Simulation summary

According to r2SCAN, CuPdLa [#12] has an avg. Bader vol. (La) of 21.9 Å³, an avg. Bader vol. (Pd) of 23.4 Å³ and an avg. Bader vol. (Cu) of 17.6 Å³.
According to r²SCAN+rVV10, PaHg₂K₃Se₆ [#12] has an avg. Bader vol. (K) of 21.7 Å³, an avg. Bader vol. (Hg) of 25.7 Å³, an avg. Bader vol. (Pa) of 20.3 Å³ and an avg. Bader vol. (Se) of 36.2 Å³.